First-principles data

mBEEF run on Ba2Ca2ZnCdS6 (Amm2) finished: conventional cell volume = 630.2 Å³, number of formula units Z = 2
DFT-PBE run on Ta3NbO10 (Pm) finished: conventional cell volume = 250.8 Å³, number of formula units Z = 1
DFT-r2SCAN run on Sr(HF)2(HF2)F (P1) finished: conventional cell volume = 104.1 Å³, number of formula units Z = 1
DFT-r2SCAN run on TaNb2AsBi2 (Imm2) finished: conventional cell volume (Z = 4) = 509.2 Å³
r2SCAN+rVV10 run on WSe5 (P-1) finished: conventional cell volume = 1284 Å³, number of formula units Z = 8, volume per atom = 26.76 Å³
DFT-PBEsol run on Ru2Co2Ni5 (C2/m) finished: conventional cell volume = 199.1 Å³, number of atoms in the cell = 18
DFT-PBEsol run on TlPbBr3 (Pm-3m) finished: conventional cell volume = 197.6 Å³, number of atoms in the cell = 5, volume per atom = 39.52 Å³
DFT-r2SCAN run on perovskite SrIrO3 (Pnma) finished: conventional cell volume = 246.0 Å³, number of atoms in the cell = 20
DFT-r2SCAN run on RbCaPt4 (Cmmm) finished: conventional cell volume (12 atoms) = 261.4 Å³, volume per atom = 21.78 Å³
DFT-PBEsol run on TiMo (R-3m) finished: conventional cell volume (hexagonal axes, 6 atoms) = 94.09 Å³, volume per atom = 15.68 Å³
DFT-r2SCAN run on Ba2Cd2P2O (I4/mmm) finished: conventional cell volume (14 atoms) = 345.1 Å³
DFT-r2SCAN run on ZnAsTe (Pmn2_1) finished: conventional cell volume (Z = 2) = 143.1 Å³
DFT-PBEsol run on SrIn2H2 (P-3m1) finished: conventional cell volume = 93.72 Å³, number of atoms in the cell = 5
MACE-MPA-0 (machine-learned potential) run on PbBiO2Cl (Cmcm) finished: conventional cell volume (20 atoms) = 411.4 Å³, volume per atom = 20.57 Å³
PET-OMAD-S (machine-learned potential) run on Na6CdBr8 (Fm-3m) finished: conventional cell volume = 1663 Å³, number of formula units Z = 4
r2SCAN+rVV10 run on germanium monosulfide (Pm) finished: conventional cell volume (20 atoms) = 417.8 Å³
r2SCAN+U run on potassium ferrite (Pbca) finished: conventional cell volume (Z = 16) = 999.7 Å³, volume per atom = 15.62 Å³
DFT-HSE06 run on Y2Mn2FeCoGe4 (C222) finished: conventional cell volume (Z = 2) = 356.7 Å³, volume per atom = 17.83 Å³
SevenNet-0 (machine-learned potential) run on HfSn3O8 (Cmmm) finished: conventional cell volume (Z = 2) = 303.5 Å³, volume per atom = 12.65 Å³
DFT-HSE06 run on Li3AsO4 (P-43n) finished: conventional cell volume (16 atoms) = 163.9 Å³, volume per atom = 10.24 Å³
DFT-r2SCAN run on alpha-lithium ditellurite finished: conventional cell volume (36 atoms) = 510.8 Å³
DFT-PBEsol run on Pb2Ge8SeS3Te6 (Cm) finished: conventional cell volume (40 atoms) = 995.9 Å³
LAK run on Sr2TiSnO6 (Fm-3m) finished: conventional cell volume = 517.3 Å³, number of formula units Z = 4, volume per atom = 12.93 Å³
DFT-r2SCAN run on Ba4Zr(PO4)4 (R-3m) finished: conventional cell volume (hexagonal axes) = 1100 Å³, number of formula units Z = 3
DFT-PBE run on SmCo9Ge4 (I4/mcm) finished: conventional cell volume = 731.9 Å³, number of atoms in the cell = 56, volume per atom = 13.07 Å³
PBE+D4 run on LiBaH3 (Pm-3m) finished: conventional cell volume (Z = 1) = 62.09 Å³
DFT-r2SCAN run on Cr4TcMn5H10 (P4/m) finished: conventional cell volume = 156.0 Å³, number of atoms in the cell = 20
SevenNet-l3i5 (machine-learned potential) run on HfRu3B (Pm-3m) finished: conventional cell volume (5 atoms) = 69.56 Å³
r2SCAN+rVV10 run on Li2CaS2 (P-3m1) finished: conventional cell volume (Z = 1) = 91.40 Å³
r2SCAN+rVV10 run on NiCr2S4 (I4_1/amd) finished: conventional cell volume = 465.4 Å³, number of formula units Z = 4, volume per atom = 16.62 Å³
MACE-MPA-0 (machine-learned potential) run on CaLaSn4 (F-43m) finished: conventional cell volume = 703.9 Å³, number of atoms in the cell = 24
DFT-PBEsol run on InGaO3 (R32) finished: conventional cell volume (hexagonal axes) = 335.4 Å³, number of atoms in the cell = 30